First-principles data

When spinel Lu2CdSe4 is calculated with r2SCAN+rVV10, the one-dimensional rms displacement of Lu atoms at 298 K is 0.106 Å, the one-dimensional rms displacement of Cd atoms at 298 K is 0.116 Å and the one-dimensional rms displacement of Se atoms at 298 K is 0.103 Å.
We ran DFT-r2SCAN on La6NbO12 (R-3) and found that its one-dimensional rms displacement of La atoms at 298 K is 0.080 Å, its one-dimensional rms displacement of Nb atoms at 298 K is 0.070 Å and its one-dimensional rms displacement of O atoms at 298 K is 0.094 Å.
We ran DFT-r2SCAN on ordered Hf0.5Zr0.5C (P4/mmm, no. 123) and found that its one-dimensional rms displacement of Hf atoms at 298 K is 0.047 Å, its one-dimensional rms displacement of Zr atoms at 298 K is 0.047 Å and its one-dimensional rms displacement of C atoms at 298 K is 0.059 Å.
When NaLaSe2 (sodium lanthanum selenide) (R-3m, no. 166) is calculated with r2SCAN+rVV10, the one-dimensional rms displacement of Na atoms at 298 K is 0.147 Å, the one-dimensional rms displacement of La atoms at 298 K is 0.097 Å and the one-dimensional rms displacement of Se atoms at 298 K is 0.103 Å.
When LaOTeSe2 (P4/nmm) is calculated with DFT-r2SCAN, the one-dimensional rms displacement of La atoms at 298 K is 0.086 Å, the one-dimensional rms displacement of O atoms at 298 K is 0.092 Å, the one-dimensional rms displacement of Te atoms at 298 K is 0.099 Å and the one-dimensional rms displacement of Se atoms at 298 K is 0.109 Å.
We ran r2SCAN+rVV10 on C4H12N2NiO6S2 (P2_1/c, no. 14) and found that its one-dimensional rms displacement of N atoms at 298 K is 0.122 Å, its one-dimensional rms displacement of H atoms at 298 K is 0.190 Å, its one-dimensional rms displacement of Ni atoms at 298 K is 0.108 Å, its one-dimensional rms displacement of C atoms at 298 K is 0.127 Å, its one-dimensional rms displacement of O atoms at 298 K is 0.132 Å and its one-dimensional rms displacement of S atoms at 298 K is 0.105 Å.
We ran DFT-r2SCAN on AgSn4(PO4)6 (P-1) and found that its one-dimensional rms displacement of Ag atoms at 298 K is 0.108 Å, its one-dimensional rms displacement of Sn atoms at 298 K is 0.071 Å, its one-dimensional rms displacement of P atoms at 298 K is 0.074 Å and its one-dimensional rms displacement of O atoms at 298 K is 0.109 Å.
We ran DFT-r2SCAN on BaPdSi3 (barium palladium silicide) (I4mm, no. 107) and found that its one-dimensional rms displacement of Ba atoms at 298 K is 0.081 Å, its one-dimensional rms displacement of Pd atoms at 298 K is 0.079 Å and its one-dimensional rms displacement of Si atoms at 298 K is 0.094 Å.